Calculated properties

When tetragonal AlCuGeSe4 (space group I-4) is calculated with r2SCAN meta-GGA, the nearest neighbours (Ge–Se) is 2.39 Å, the nearest neighbours (Al–Se) is 2.41 Å and the nearest neighbours (Cu–Se) is 2.43 Å.
When orthorhombic CoFeMg2Ge2 (space group Ibam) is calculated with r2SCAN meta-GGA, the quadrupole coupling size (Ge) is 11.4 MHz and the highest NQR line (Ge) is 1.76 MHz.
We ran r2SCAN meta-GGA on tetragonal CuIr3Rh12 (space group P4/mmm) and found that its computed band gap is 0.0 eV.
We ran the study of a defect (r²SCAN, along one configuration coordinate) on In at the Te position (InTe) in paratellurite (TeO2) and found that its width of the defect's emission band at half its height, at 300 K is 0.61 eV and its defect's Huang-Rhys factor is 26.8.
We ran r2SCAN meta-GGA on monoclinic BiTeO4 (space group C2) (at 300 K) and found that its lattice thermal conductivity is 1.0 W/(m K), its isotopically pure lattice thermal conductivity is 1.0 W/(m K), its lattice thermal conductivity in 100 nm grains is 0.98 W/(m K), its lattice thermal diffusivity is 0.45 mm²/s, its isochoric heat capacity is 2.34 MJ/(m³ K) and its heat capacity weighted anharmonic linewidth percent of frequency is 3.5.
We ran r2SCAN meta-GGA on orthorhombic ZnY3N (space group Pnma) and found that its reflectance (450 nm) is 44 %, its reflectance (550 nm) is 43 %, its reflectance (633 nm) is 44 % and its reflectance (650 nm) is 44 %.
When hexagonal TiHf6N8 (space group P6_3mc) is calculated with r2SCAN meta-GGA, the formation energy is -1.8 eV per atom.
When tetragonal CuPt6Ni (space group P4/mmm) is calculated with r2SCAN meta-GGA, the log moment slope with log volume is 1.01 and the hydrostatic bulk modulus is 247 GPa.
When orthorhombic PbBr2 (space group Pnma) (on the lattice of PbCl2) is calculated with DFT (PBEsol), the mean distance to the nearest neighbour is 2.959 Å and the mean distance from the Br site to its first shell of neighbours is 3.009 Å.
When a neutral Ru vacancy defect (VRu) in half-Heusler RuZrSb (Ru-rich) is calculated with r2SCAN meta-GGA, the formation energy is 0.6 eV.
When hexagonal FeY6Sb2 (space group P-62m) is calculated with r²SCAN+rVV10, with independent particles, the film's extinction coefficient k at 248 nm is 2.21 and the film's refractive index n at 248 nm is 1.74.
When monoclinic TaBiF8 (space group P2_1/m) is calculated with r²SCAN+rVV10, the bulk over shear modulus is 2.14, the longitudinal sound speed is 2.91 km/s, the transverse sound speed is 1.56 km/s, the mean sound speed is 1.75 km/s, the Debye temperature is 213 K and the minimum lattice thermal conductivity is 0.56 W/(m K).
We ran r²SCAN+U on orthorhombic MoNbO4 (space group Cmmm) and found that its gap slope with pressure is -17.4 meV/GPa, its computed gap slope with log volume is 3.80 eV, its computed least direct gap slope with log volume is 3.47 eV, its log moment slope with log volume is 0.32 and its hydrostatic bulk modulus is 218 GPa.
When the (100) surface of MgCd2S3 (space group Cmc21) (ending in CdS over MgS) is calculated with r2SCAN meta-GGA, the tensile surface stress averaged over directions is 0.1 N/m.
We ran r2SCAN meta-GGA on trigonal Zn4MgS5 (space group P3m1) and found that its formation energy is -1.1 eV per atom.
We ran r2SCAN meta-GGA on tetragonal Pd3Sr2Ge4Si (space group P-4m2) and found that its density is 6.83 g/cm³.
When rhombohedral Ir2TiBa4O12(0001) surface (space group R-3m) is calculated with r2SCAN meta-GGA, the surface ionization energy is 4.9 eV.
When rhombohedral HgCdS2 (space group R3m) (at 1.5 GPa) is calculated with HSE06 hybrid DFT, the change in volume is -2.361 %.
When TlPdInF6 (space group C2) is calculated with r²SCAN shifted to the HSE06 gap, the refractive index at 589 nm (at 40° from c) is 1.56, the refractive index at 589 nm (at 45° from a) is 1.64 and the refractive index at 589 nm (along b) is 1.64.
We ran r2SCAN meta-GGA on VPd3Cu2 (space group P4/mmm) (remark: metallic, and in good metals electrons carry most of the heat) and found that its electronic thermal conductivity by Wiedemann Franz at 300 K (PBEsol) is 41 W/(m K), its bulk over shear modulus is 2.85, its longitudinal sound speed is 4.98 km/s, its transverse sound speed is 2.43 km/s, its mean sound speed is 2.73 km/s, its Debye temperature is 340 K and its minimum lattice thermal conductivity is 0.96 W/(m K).
We ran HSE06 + spin-orbit coupling on electron transport in tetragonal SnAlAgTe4 (space group I-4) and found that its highest power factor over relaxation time (300 K) is 4.7 ×10¹⁰ W/(m K² s), its highest power factor over relaxation time (600 K) is 14 ×10¹⁰ W/(m K² s) and its highest power factor over relaxation time (900 K) is 22 ×10¹⁰ W/(m K² s).
We ran r²SCAN with HSE06 band edges on the interface between NiTi and a-ZrO2 (remark: a learned potential made the glass; doubtful) and found that its hole barrier is 4.05 eV.
When monoclinic NiSc2Si2 (space group C2/m) is calculated with r2SCAN meta-GGA, the states at the Fermi level is 0.42 per eV per atom.
We ran r²SCAN+rVV10 on PrOBr (space group P4/nmm) (at 300 K) and found that its cubic forces at classical thermal displacements percent of harmonic is 14, its four phonon percent of heat carrying phonons scattering is 10 and its tunnelling percent of conductivity is 2.
When a TaO2(100)/Bi2Te3(0001) junction is calculated with r²SCAN+rVV10, the shortest distance across is 3.29 Å.
We ran r2SCAN meta-GGA on orthorhombic RuMo2Nb3 (space group Cmmm) (-1.5% biaxial strain in the (001) plane) and found that its lattice constant a is 4.451 Å, its lattice constant b is 13.39 Å, its lattice constant c is 6.467 Å, its density is 9.856 g/cm³, its mean distance to the nearest neighbour is 2.745 Å and its shortest distance from Ru to its first shell of neighbours is 2.745 Å.
When 3R-TaS2 (space group R3m) (-1% biaxial strain in the (0001) plane) is calculated with r²SCAN+D3(BJ), the strain normal to the (0001) plane is 0.219 %.
When cubic Be13Nd (space group Fm-3c) is calculated with r2SCAN meta-GGA (remark: metallic, and in good metals electrons carry most of the heat), the bulk over shear modulus is 0.87, the longitudinal sound speed is 9.42 km/s, the transverse sound speed is 6.34 km/s, the mean sound speed is 6.93 km/s, the Debye temperature is 964 K and the minimum lattice thermal conductivity is 2.7 W/(m K).
We ran r²SCAN+rVV10 on non-crystalline SnZnWOx (Sn:Zn:W = 45:40:15) (remark: a learned potential made the glass; this method failed its lab check; its conductivities tend to be low) and found that its Allen-Feldman thermal conductivity at 300 K is 0.729 W/(m K) and its thermal diffusivity at 300 K is 0.292 mm²/s.
When holes in monoclinic Mo2InCuO8 (space group C2/c) is calculated with HSE06 + spin-orbit coupling, the Seebeck coefficient at 600 K (doping 1e+18 per cm³) is 742 μV/K, the Seebeck coefficient at 600 K (doping 1e+19 per cm³) is 543 μV/K, the Seebeck coefficient at 600 K (doping 1e+20 per cm³) is 345 μV/K and the Seebeck coefficient at 600 K (doping 1e+21 per cm³) is 149 μV/K.
We ran r²SCAN+U on monoclinic MnMg2SbO6 (space group P2_1/m) and found that its elastic constant (C46) is 3.6 GPa.
We ran r2SCAN meta-GGA on hexagonal Ba3RhC3N3 (space group P6_3/m) and found that its mean phonon frequency (Ba) is 85 cm-1, its mean phonon frequency (Rh) is 179 cm-1, its mean phonon frequency (C) is 686 cm-1 and its mean phonon frequency (N) is 479 cm-1.